Simulation summary

## α-Si$_{3}$N$_{4}$ (P31c, trigonal), gallium-on-silicon substitution
the study of a defect (r²SCAN, along one configuration coordinate) results
full width at half-maximum (FWHM) of the defect-related PL band at 300 K: 0.63 eV
total Huang-Rhys (HR) factor of the defect centre: 8.4

## monoclinic ordered AgGaSe$_{1.5}$S$_{0.5}$ (C2, monoclinic), cobalt-on-gallium substitution
the study of a defect (r²SCAN, along one configuration coordinate) results
full width at half-maximum (FWHM) of the defect-related PL band at 300 K: 0.19 eV

## InS (Pnnm), N on S's site
the study of a defect (r²SCAN, along one configuration coordinate) results
full width at half-maximum (FWHM) of the defect-related PL band at 300 K: 0.38 eV
total Huang-Rhys (HR) factor of the defect centre: 21.6

## monoclinic AgMoO$_{2}$(PO$_{4}$) (P2$_{1}$/c, monoclinic), antimony-on-molybdenum substitution
the study of a defect (r²SCAN, along one configuration coordinate) results
full width at half-maximum (FWHM) of the defect-related PL band at 300 K: 0.44 eV
total Huang-Rhys (HR) factor of the defect centre: 7.9

## beta-V$_{2}$O$_{5}$ (P2$_{1}$/m, monoclinic), hafnium-on-vanadium substitution
the study of a defect (r²SCAN+rVV10, along one configuration coordinate) results
full width at half-maximum (FWHM) of the defect-related PL band at 300 K: 0.64 eV
total Huang-Rhys (HR) factor of the defect centre: 15.8

## monoclinic Cu$_{2}$ZnGeTeS$_{3}$ (Cm, monoclinic), molybdenum-on-copper substitution
the study of a defect (r²SCAN, along one configuration coordinate) results
full width at half-maximum (FWHM) of the defect-related PL band at 300 K: 0.28 eV
total Huang-Rhys (HR) factor of the defect centre: 11.8

## monoclinic BeSnAsP (Cc, monoclinic), chromium-on-tin substitution
the study of a defect (r²SCAN, along one configuration coordinate) results
full width at half-maximum (FWHM) of the defect-related PL band at 300 K: 0.26 eV
total Huang-Rhys (HR) factor of the defect centre: 5.7